Simulation summary

According to vdW-DF2, monoclinic RhPt3O8 (P2/m, no. 10) has a unit cell volume of 141.1 Å³ and a number of atoms in the cell of 12.
According to DFT (r2SCAN), orthorhombic IrGaS (Pmn21, no. 31) has a conventional cell volume (6 atoms) of 97.76 Å³.
At the r2SCAN+U level, ZnFeO(PO4) (C2/c) shows a volume of the unit cell of 354.6 Å³ and a number of formula units Z of 4.
According to HSE06+D3(BJ), Pt2S2SeTe (P1) has a volume of the conventional unit cell (6 atoms) of 112.1 Å³.
According to r2SCAN+U, tetragonal Mn2B6O11 (P4bm, no. 100) has a unit cell volume of 313.5 Å³ and a number of formula units Z of 2.
According to DFT (r2SCAN), tetragonal ErCr2Si2 (I4/mmm, no. 139) has a unit cell volume of 166.0 Å³ and a number of atoms in the cell of 10.
At the DFT (r2SCAN) level, orthorhombic NdVO3 (Pnma, no. 62) shows a conventional cell volume (20 atoms) of 236.4 Å³ and a volume per atom of 11.82 Å³.
According to DFT (r2SCAN), orthorhombic SrGeH (Cmcm, no. 63) has a conventional cell volume of 246.6 Å³ and a number of atoms in the cell of 12.
At the DFT (r2SCAN) level, tetragonal Ca2LaZn3 (P4/mmm, no. 123) shows a volume of the unit cell of 150.9 Å³, a number of formula units Z of 1 and a volume per atom of 25.15 Å³.
At the PET-OMAD-S (machine-learned potential) level, ordered Hf0.5Zr0.5O2 (Cmmm, no. 65) shows a volume of the conventional unit cell of 150.4 Å³ and a number of atoms in the cell of 12.
According to r2SCANh, orthorhombic CaPbO3 (Pnma, no. 62) has a cell volume of 270.0 Å³, a number of formula units Z of 4 and a volume per atom of 13.50 Å³.
At the r2SCAN+rVV10 level, triclinic C9H6DyN3O7 (P-1, no. 2) shows a conventional cell volume (52 atoms) of 522.6 Å³.
According to r2SCAN+D3(BJ), cubic perovskite LiTaO3 has a volume of the conventional unit cell (Z = 1) of 60.35 Å³.
According to r2SCAN+D3(BJ), rhombohedral Bi2Te3 (R-3m, no. 166) has a unit cell volume (hexagonal axes) of 526.1 Å³ and a number of formula units Z of 3.
At the EAM (force field) level, tetragonal Pt8Ag (I4/mmm, no. 139) shows a unit cell volume (Z = 2) of 280.6 Å³.
According to r2SCAN+rVV10, RbBaInP2 (C2/m) has a volume of the unit cell of 652.4 Å³ and a number of formula units Z of 4.
At the DFT (r2SCAN) level, W2CoNi6 (C2/m) shows a volume of the conventional unit cell (Z = 2) of 207.9 Å³.
At the EAM (force field) level, orthorhombic TaCoAl (Cmmm, no. 65) (remark: doubtful: it relaxed to a cell whose proportions differ from the given one's by over 8%) shows a cell volume V (Z = 4) of 177.5 Å³.
At the r2SCAN+rVV10 level, tetragonal Bi2ThO3S2 (P4/nmm, no. 129) shows a volume of the unit cell of 305.0 Å³ and a number of atoms in the cell of 16.
At the DFT (r2SCAN) level, trigonal ordered K0.5Li0.5IrTe2 (P-3m1, no. 164) shows a unit cell volume (8 atoms) of 200.6 Å³ and a volume per atom of 25.08 Å³.
At the r2SCAN+rVV10 level, hexagonal NH4In(HPO3)2 (P63mc, no. 186) shows a unit cell volume of 335.4 Å³ and a number of atoms in the cell of 32.
At the DFT (r2SCAN) level, cubic WBe5 (F-43m, no. 216) shows a volume of the unit cell (24 atoms) of 225.8 Å³.
According to DFT-PBEsol, CsIrS2 (P63/mmc) has a volume of the conventional unit cell (8 atoms) of 171.7 Å³.
According to PET-OMat-S+D3(BJ) (machine-learned potential), BaMg2Bi2O8 (R-3) has a cell volume V (hexagonal axes, 39 atoms) of 577.6 Å³.
According to DFT (r2SCAN), tetragonal MgOs (P4/mmm, no. 123) has a unit-cell volume (Z = 1) of 30.94 Å³.
At the PBE+U level, triclinic YFeGeO5 (P1, no. 1) shows a volume of the conventional unit cell (Z = 3) of 309.1 Å³ and a volume per atom of 12.88 Å³.
At the optB86b-vdW level, monoclinic GaCl3 (P21/c, no. 14) shows a cell volume (16 atoms) of 436.5 Å³ and a volume per atom of 27.28 Å³.
According to hybrid DFT (HSE06), rhombohedral InNbO3 (R3m, no. 160) has a cell volume V (hexagonal axes, Z = 3) of 206.0 Å³.
At the DFT (r2SCAN) level, YAG (Y3Al5O12) (Ia-3d) shows a unit cell volume (Z = 8) of 1733 Å³ and a volume per atom of 10.83 Å³.
According to DFT (r2SCAN), trigonal V3WGa2C2 (P3m1, no. 156) has a unit cell volume of 97.11 Å³ and a number of atoms in the cell of 8.
At the DFT (r2SCAN) level, monoclinic Sr2AuGe2 (C2/m, no. 12) shows a unit cell volume (20 atoms) of 532.0 Å³.
According to DFT (r2SCAN), cubic MnPd3N (Pm-3m, no. 221) has a cell volume V of 70.05 Å³, a number of atoms in the cell of 5 and a volume per atom of 14.01 Å³.